orthorhombic Y$_{3}$TaO$_{7}$ in Cmcm, n-type carriers; r2SCAN+SOC; (S²σ/τ)_max at T = 300 K: 9.8 ×10¹⁰ W/(m K² s); (S²σ/τ)_max at T = 600 K: 17 ×10¹⁰ W/(m K² s); (S²σ/τ)_max at T = 900 K: 19 ×10¹⁰ W/(m K² s)
monoclinic Sr$_{2}$GaGeN in P2$_{1}$/m, p-type transport; r2SCAN+SOC (remark: The undoped crystal's own electrons and holes change the coefficient by 10 μV/K or more up to 10¹⁸ per cm³ at 300 K, up to 10¹⁹ at 600 K and up to 10²⁰ at 900 K, and the second set's often at heavier doping and lower temperature too. Those values hang on the gap, and on giving electrons and holes the same relaxation time. r2SCAN usually makes a gap too narrow. HSE06 gives these bands a gap of 0.50 eV); (S²σ/τ)_max at T = 300 K: 8.7 ×10¹⁰ W/(m K² s); (S²σ/τ)_max at T = 600 K: 25 ×10¹⁰ W/(m K² s); (S²σ/τ)_max at T = 900 K: 38 ×10¹⁰ W/(m K² s)
monoclinic BaMgSiS$_{4}$ in P2$_{1}$/m, p-type transport; r2SCAN+SOC; (S²σ/τ)_max at T = 300 K: 13 ×10¹⁰ W/(m K² s); (S²σ/τ)_max at T = 600 K: 23 ×10¹⁰ W/(m K² s); (S²σ/τ)_max at T = 900 K: 28 ×10¹⁰ W/(m K² s)
monoclinic Ba$_{2}$Bi$_{2}$O$_{2}$Se$_{3}$ in C2/m, p-type transport; r2SCAN+SOC (remark: The undoped crystal's own electrons and holes change the coefficient by 10 μV/K or more up to 10¹⁸ per cm³ at 900 K, and the second set's often at heavier doping and lower temperature too. Those values hang on the gap, and on giving electrons and holes the same relaxation time. r2SCAN usually makes a gap too narrow. HSE06 gives these bands a gap of 1.42 eV); (S²σ/τ)_max at T = 300 K: 10 ×10¹⁰ W/(m K² s); (S²σ/τ)_max at T = 600 K: 28 ×10¹⁰ W/(m K² s); (S²σ/τ)_max at T = 900 K: 42 ×10¹⁰ W/(m K² s)
tetragonal Ba$_{4}$Ti$_{3}$O$_{10}$ in I4/mmm, p-type transport; HSE06+SOC; (S²σ/τ)_max at T = 300 K: 20 ×10¹⁰ W/(m K² s); (S²σ/τ)_max at T = 600 K: 37 ×10¹⁰ W/(m K² s); (S²σ/τ)_max at T = 900 K: 47 ×10¹⁰ W/(m K² s)
orthorhombic Ca$_{2}$Pd$_{2}$Ge in Fdd2, n-type carriers; HSE06+SOC; (S²σ/τ)_max at T = 300 K: 16 ×10¹⁰ W/(m K² s); (S²σ/τ)_max at T = 600 K: 32 ×10¹⁰ W/(m K² s); (S²σ/τ)_max at T = 900 K: 27 ×10¹⁰ W/(m K² s)
orthorhombic Mg$_{2}$TaN$_{3}$ in Cmc2$_{1}$, p-type transport; r2SCAN+SOC; (S²σ/τ)_max at T = 300 K: 23 ×10¹⁰ W/(m K² s); (S²σ/τ)_max at T = 600 K: 44 ×10¹⁰ W/(m K² s); (S²σ/τ)_max at T = 900 K: 51 ×10¹⁰ W/(m K² s)
BaIn2Te4 in Cccm, holes; HSE06+SOC; (S²σ/τ)_max at T = 300 K: 6.4 ×10¹⁰ W/(m K² s); (S²σ/τ)_max at T = 600 K: 17 ×10¹⁰ W/(m K² s); (S²σ/τ)_max at T = 900 K: 27 ×10¹⁰ W/(m K² s)